WNi₉Zn₂ [P4/mmm]; r²SCAN; electric field gradient V_zz at W: 1.77 ×10²¹ V/m²; (V_xx − V_yy)/V_zz at the W site: 0.00; electric field gradient V_zz at Zn: 0.36 ×10²¹ V/m²; (V_xx − V_yy)/V_zz at the Zn site: 0.00; abs(C_Q) for Zn: 1.07 MHz; highest nuclear quadrupole resonance frequency of zinc: 0.320 MHz
CsCuMn₂Cl₈ [P-3]; r2SCAN+U+rVV10; electric field gradient V_zz at Cs: 2.62 ×10²¹ V/m²; (V_xx − V_yy)/V_zz at the Cs site: 0.00; abs(C_Q) for Cs: 0.217 MHz; highest nuclear quadrupole resonance frequency of cesium: 0.047 MHz; electric field gradient V_zz at Cu: -0.44 ×10²¹ V/m²; (V_xx − V_yy)/V_zz at the Cu site: 0.00
LaNdZr₂O₇ [Imma]; r²SCAN; electric field gradient V_zz at La: -15.3 ×10²¹ V/m²; (V_xx − V_yy)/V_zz at the La site: 0.04; abs(C_Q) for La: 76.2 MHz; highest nuclear quadrupole resonance frequency of lanthanum: 16.3 MHz
Mg₂ScPN₄ [Pmn2₁]; r²SCAN; electric field gradient V_zz at Mg: -0.85 ×10²¹ V/m²; (V_xx − V_yy)/V_zz at the Mg site: 0.89; abs(C_Q) for Mg: 4.11 MHz; highest nuclear quadrupole resonance frequency of magnesium: 1.11 MHz; electric field gradient V_zz at Sc: 4.02 ×10²¹ V/m²; (V_xx − V_yy)/V_zz at the Sc site: 0.91
ordered Sr₀.₅Ca₀.₅B₆ [P4/mmm]; r²SCAN; electric field gradient V_zz at Sr: 0.05 ×10²¹ V/m²; (V_xx − V_yy)/V_zz at the Sr site: 0.00; abs(C_Q) for Sr: 0.392 MHz; highest nuclear quadrupole resonance frequency of strontium: 0.065 MHz; electric field gradient V_zz at Ca: -0.03 ×10²¹ V/m²
La₆IrIn₂ [P-62m]; r²SCAN; electric field gradient V_zz at In: 15.7 ×10²¹ V/m²; (V_xx − V_yy)/V_zz at the In site: 0.06; abs(C_Q) for In: 293 MHz; highest nuclear quadrupole resonance frequency of indium: 48.9 MHz
Rh₃Pd₂Pt₄ [C2/m]; r²SCAN; electric field gradient V_zz at Pd: -0.35 ×10²¹ V/m²; abs(C_Q) for Pd: 5.53 MHz; highest nuclear quadrupole resonance frequency of palladium: 1.66 MHz
Ni₂ZnGe₂ [P-3m1]; r²SCAN; electric field gradient V_zz at Ni: 2.73 ×10²¹ V/m²; (V_xx − V_yy)/V_zz at the Ni site: 0.00; abs(C_Q) for Ni: 10.7 MHz; highest nuclear quadrupole resonance frequency of nickel: 5.35 MHz; electric field gradient V_zz at Zn: 8.40 ×10²¹ V/m²; (V_xx − V_yy)/V_zz at the Zn site: 0.00